Computed values

PBEsol run on Sc2O [P63mc] finished: enthalpy of formation = -2.0 eV atom⁻¹
r2SCAN run on hafnium zinc antimonide Hf2ZnSb [P2_1/m] finished: unscreened Drude plasma energy = 3.72 eV, lowest principal unscreened plasma frequency = 2.85 eV, energy of the lowest-lying plasmon = 17.25 eV, total solar absorptance of an opaque surface = 50 %, luminous transmittance of a 10 nm thick film = 28 %, spectral extent of optical hyperbolicity = 0.00 eV
HSE06 run on tin tantalum telluride SnTaTe2 [P6_3/mmc] finished: bandgap calculated with spin–orbit coupling (SOC) = 0.00 eV
r²SCAN+rVV10 run on C16H6O8Pb2 [C2/m] finished: E_exf = 27.9 meV Å⁻², exfoliation energy E_exf = 32 meV per atom, exfoliation energy without layer relaxation = 33.5 meV Å⁻², depth of the monolayer valence band maximum below the vacuum level = 5.09 eV
HSE06 run on Fe2AsS3 [Pm] finished: calculated smallest direct band-gap energy Eg,dir = 0.07 eV
r2SCAN run on ScMg6Ag intermetallic [P-6m2] finished: number of electrons outside the atoms per formula unit = 0.90
PBEsol run on cubic ZrC, F-for-C substitution, 1 out of 16 finished: substitution energy E_sub = -3.5 eV
r²SCAN with HSE06 band edges run on Ba5Ta4O15 [P-3m1], Mo on Ta's site, site 2c at 0 0 0.31 finished: trap level Et − Ev (+/0) = 3.54 eV, trap depth Ec − Et (+/0) = 0.98 eV, trap level Et − Ev (0/-) = 4.14 eV, trap depth Ec − Et (0/-) = 0.39 eV
r2SCAN run on Pd3Al7 intermetallic [Im-3m] finished: interband ε2 at 3 eV = 20, interband ε2 at 5 eV = 5.6
r²SCAN+rVV10 run on Pm-3m LaPd3(110)/Fm-3m Ni(110) interface finished: interfacial work of separation = 3.45 J/m², smallest cross-interface atomic separation = 2.43 Å, work function of LaPd3 minus that of Ni = -0.12 eV
r²SCAN, quasi-harmonic to first order run on Y3In2Ga3O12 garnet finished: r2SCAN-calculated average linear thermal expansivity at T = 300 K = 7.2 ppm/K, linear thermal expansivity α averaged from 300 K to 1000 K using the r2SCAN meta-GGA = 8.5 ppm/K, average Grüneisen parameter at 300 K (r2SCAN) = 1.32, thermal pressure coefficient αK_T at 300 K calculated with r²SCAN = 3.40 MPa/K
r²SCAN with HSE06 band edges run on CoSi2 on AlN(10-10) (remark: this method failed its lab check) finished: n-type Schottky barrier height = 2.59 eV, p-type Schottky barrier height = 3.02 eV
r2SCAN run on Zr2Zn2Sn intermetallic [Cmmm] finished: DOS at EF = 0.48 per eV per atom
r2SCAN run on Lu11Ge10 [I4/mmm] finished: magnetic moment per atom = 0.0 Bohr magnetons per atom
r2SCAN run on Mo3Fe intermetallic [Cmmm] finished: resistivity–mean free path product along the worst axis = 25.1 ×10⁻¹⁶ Ω m²
HISS+SOC run on Ni2InSn2 intermetallic, (100) thin film, approximately 9 Å in thickness, {100}-oriented in the parent tetragonal frame, bismuth in place of the outermost tin finished: work function Φ = 4.3 eV